| Formula | Space group | Case | Functional | Remark | Result | measured |
|---|---|---|---|---|---|---|
| C12H12N10NiO4S2 | P-1, #2 | - | r2SCAN+rVV10 | - | abs(C_Q) for S 35.9 MHz; max. NQR freq. (S) 18.0 MHz | - |
| CsBr | - | Schottky pair, CsCl-type | RPA+ on HSE06's orbitals | not checked against measurements | formation energy at infinite separation (fully ionized defects) 1.47 eV | - |
| AgAuS2 | C2/m, #12 | - | r2SCAN+rVV10 | may be too low, without LO-TO splitting | max. phonon frequency 343 1/cm | - |
| Ta4FeAs | P4/mcc, #124 | - | DFT (r2SCAN) | - | theoretical band gap including spin-orbit coupling 0.00 eV | - |
| Na5IO4Cl2 | Amm2, #38 | - | DFT (r2SCAN) | - | average volume of sodium atoms by Bader partitioning 9.3 Å^3; average volume of iodine atoms by Bader partitioning 22.4 Å^3; average volume of chlorine atoms by Bader partitioning 37.7 Å^3; average volume of oxygen atoms by Bader partitioning 19.5 Å^3 | - |
| Sn15Os3O14 | Cm, #8 | recoil-free γ-ray resonance absorption by osmium-189 | DFT (r2SCAN) | - | mean isomer shift δ (vs. ¹⁸⁹Ir source) 0.70 mm/s | - |
| Pt3Ni4Cu | I4/mmm, #139 | - | hybrid DFT (HSE06) | - | net spin moment 0.5 μB per atom | - |
| inverse perovskite LiBaH3 | - | - | DFT (r2SCAN) | - | VB1–VB2 splitting 1.86 eV | - |
| RaMgCr2O8 | P-3m1 | - | hybrid DFT (HSE06) | - | theoretical energy gap 4.0 eV | - |
| Hf2NbAu | P4/mmm, #123 | - | DFT (r2SCAN) | - | Hf 5d partial density of states at the Fermi level per eV per Hf atom 0.86; Nb 4d partial density of states at the Fermi level per eV per Nb atom 1.06; Au 5d partial density of states at the Fermi level per eV per Au atom 0.13 | - |
| hcp Ca | P63/mmc, #194 | - | HSE12s | - | theoretical energy gap 0.0 eV | Ca (phase not stated): band gap 0 eV (metallic, no gap) |
| Sc4NiPt2Zn | R-3m, #166 | - | DFT (r2SCAN) | - | imaginary part of the interband dielectric function at 0.5 eV 71; imaginary part of the interband dielectric function at 0.75 eV 34; imaginary part of the interband dielectric function at 1 eV 18; imaginary part of the interband dielectric function at 1.25 eV 10; imaginary part of the interband dielectric function at 1.5 eV 7.6; imaginary part of the interband dielectric function at 2 eV 6.7 | - |
| Gd5Mo2O12 | P1, #1 | - | r2SCAN+U and HSE06 | - | maximum thickness-shear electromechanical coupling coefficient k² 0.6 %; maximum effective transverse piezoelectric stress constant of a clamped thin film 0.36 C/m²; maximum piezoelectric energy-harvesting figure of merit (FOM) 0.8 GPa | - |
| ekanite (Ca2ThSi8O20) | - | silicon-site aluminum | r2SCAN with HSE06 band edges | - | ε(0/-1) − E_v 1.59 eV; E_c − ε(0/-1) 5.20 eV | - |
| TiTaMnRu | P4mm, #99 | - | DFT (r2SCAN) | - | Ti 3d partial density of states at the Fermi level per eV per Ti atom 0.18; Ta 5d partial density of states at the Fermi level per eV per Ta atom 0.16; Mn 3d partial density of states at the Fermi level per eV per Mn atom 0.18; Ru 4d partial density of states at the Fermi level per eV per Ru atom 0.12 | - |
| LaOCl(001) grown on Ti(10-10) | - | - | r2SCAN+rVV10 | this method missed its lab check | film's out-of-plane static permittivity 10.5 | - |